Computed values

- A7 phosphorus (space group R-3m), at 600 K: r2SCAN+rVV10 wavenumber below which vibrational modes carry 50% of the heat current 145 1/cm, wavenumber below which vibrational modes carry 90% of the heat current 243 1/cm
- AlBMgO₄ (space group Pnma), at 300 K: r2SCAN wavenumber below which vibrational modes carry 50% of the heat current 132 1/cm, wavenumber below which vibrational modes carry 90% of the heat current 279 1/cm
- AgCr₂O₈Y (space group I-4), at 600 K: r2SCAN wavenumber below which vibrational modes carry 50% of the heat current 63 1/cm, wavenumber below which vibrational modes carry 90% of the heat current 394 1/cm
- Cl₄GdLi (space group I4₁/a), at 300 K: r2SCAN wavenumber below which vibrational modes carry 50% of the heat current 31 1/cm, wavenumber below which vibrational modes carry 90% of the heat current 111 1/cm
- lithium triniobate (LiNb₃O₈) (space group Cm), at 300 K: r2SCAN wavenumber below which vibrational modes carry 50% of the heat current 63 1/cm, wavenumber below which vibrational modes carry 90% of the heat current 289 1/cm
- C₃Ca₃CoN₃ (space group P6₃/m), at 300 K: r2SCAN wavenumber below which vibrational modes carry 90% of the heat current 181 1/cm
- CdTe₂Zn (space group P3m1), at 300 K: r2SCAN+rVV10 wavenumber below which vibrational modes carry 50% of the heat current 32 1/cm, wavenumber below which vibrational modes carry 90% of the heat current 75 1/cm
- CaSe₄SnSr₂ (space group P2/m), at 600 K: r2SCAN+rVV10 wavenumber below which vibrational modes carry 50% of the heat current 45 1/cm, wavenumber below which vibrational modes carry 90% of the heat current 124 1/cm
- Ba2GeP2 (space group P21/c), at 600 K: r2SCAN+rVV10 wavenumber below which vibrational modes carry 50% of the heat current 36 1/cm, wavenumber below which vibrational modes carry 90% of the heat current 75 1/cm
- Ca₂GeMg₂Si (space group P4mm), at 600 K: r2SCAN wavenumber below which vibrational modes carry 50% of the heat current 74 1/cm, wavenumber below which vibrational modes carry 90% of the heat current 179 1/cm
- Ba₂O₆RuSr (space group I4/m), at 300 K: r2SCAN wavenumber below which vibrational modes carry 50% of the heat current 109 1/cm, wavenumber below which vibrational modes carry 90% of the heat current 405 1/cm
- AsMgPSn (space group I2₁2₁2₁), at 300 K: r2SCAN+rVV10 wavenumber below which vibrational modes carry 50% of the heat current 40 1/cm, wavenumber below which vibrational modes carry 90% of the heat current 90 1/cm
- Cl₃RbV (space group P6₃/mmc), at 300 K: r2SCAN+U+rVV10 wavenumber below which vibrational modes carry 50% of the heat current 128 1/cm, wavenumber below which vibrational modes carry 90% of the heat current 274 1/cm
- Pt₃S₈Ta₂ (space group Pbam), at 600 K: r2SCAN wavenumber below which vibrational modes carry 50% of the heat current 48 1/cm, wavenumber below which vibrational modes carry 90% of the heat current 132 1/cm
- Ca3Mn2Si4O14 (space group C2/c), at 300 K: r2SCAN+U wavenumber below which vibrational modes carry 50% of the heat current 71 1/cm, wavenumber below which vibrational modes carry 90% of the heat current 313 1/cm
- AlInO₃ (space group Pnma), at 300 K: r2SCAN wavenumber below which vibrational modes carry 50% of the heat current 74 1/cm, wavenumber below which vibrational modes carry 90% of the heat current 313 1/cm
- AlCuMn₄Se₈ (space group F-43m), at 300 K: r2SCAN wavenumber below which vibrational modes carry 50% of the heat current 40 1/cm, wavenumber below which vibrational modes carry 90% of the heat current 91 1/cm
- CoGaMn₂ (space group Imm2), at 600 K: r2SCAN wavenumber below which vibrational modes carry 50% of the heat current 115 1/cm, wavenumber below which vibrational modes carry 90% of the heat current 204 1/cm
- C-type terbium(III) oxide, at 300 K: r2SCAN wavenumber below which vibrational modes carry 50% of the heat current 47 1/cm, wavenumber below which vibrational modes carry 90% of the heat current 112 1/cm
- BaGeSe3 (space group Cmce), at 300 K: r2SCAN+rVV10 wavenumber below which vibrational modes carry 50% of the heat current 29 1/cm, wavenumber below which vibrational modes carry 90% of the heat current 98 1/cm
- Hf₇O₁₆Zr (space group P-1), at 300 K: r2SCAN wavenumber below which vibrational modes carry 50% of the heat current 65 1/cm, wavenumber below which vibrational modes carry 90% of the heat current 194 1/cm
- tetragonal samarium vanadate (space group I4₁/amd), at 600 K: r2SCAN wavenumber below which vibrational modes carry 50% of the heat current 63 1/cm, wavenumber below which vibrational modes carry 90% of the heat current 180 1/cm
- H₆RuYb₂ (space group Fm-3m), at 300 K: r2SCAN wavenumber below which vibrational modes carry 50% of the heat current 57 1/cm, wavenumber below which vibrational modes carry 90% of the heat current 103 1/cm
- CaRu2O6 (space group P-31m), at 600 K: r2SCAN wavenumber below which vibrational modes carry 50% of the heat current 81 1/cm, wavenumber below which vibrational modes carry 90% of the heat current 206 1/cm
- AgInSbSe4 (space group Imma), at 300 K: r2SCAN+rVV10 wavenumber below which vibrational modes carry 50% of the heat current 23 1/cm, wavenumber below which vibrational modes carry 90% of the heat current 90 1/cm
- Cu₂GeHgS₃Se (space group Cm), at 300 K: r2SCAN wavenumber below which vibrational modes carry 50% of the heat current 26 1/cm, wavenumber below which vibrational modes carry 90% of the heat current 84 1/cm
- mullite-type Mn₂NdO₅, at 300 K: r2SCAN+U wavenumber below which vibrational modes carry 50% of the heat current 65 1/cm, wavenumber below which vibrational modes carry 90% of the heat current 165 1/cm
- GaGeHSr (space group P3m1), at 300 K: r2SCAN wavenumber below which vibrational modes carry 50% of the heat current 74 1/cm, wavenumber below which vibrational modes carry 90% of the heat current 129 1/cm
- CoFeS2 (space group Aem2), at 600 K: r2SCAN+rVV10 wavenumber below which vibrational modes carry 50% of the heat current 52 1/cm, wavenumber below which vibrational modes carry 90% of the heat current 113 1/cm
- F₇RhSr₂ (space group P2₁/c), at 300 K: r2SCAN wavenumber below which vibrational modes carry 50% of the heat current 36 1/cm, wavenumber below which vibrational modes carry 90% of the heat current 131 1/cm
- AgAlO₄Zn₂ (space group I-42m), at 600 K: r2SCAN wavenumber below which vibrational modes carry 50% of the heat current 89 1/cm, wavenumber below which vibrational modes carry 90% of the heat current 190 1/cm
- Au₃F₈ (space group P2₁/c), at 300 K: r2SCAN+rVV10 wavenumber below which vibrational modes carry 50% of the heat current 31 1/cm, wavenumber below which vibrational modes carry 90% of the heat current 88 1/cm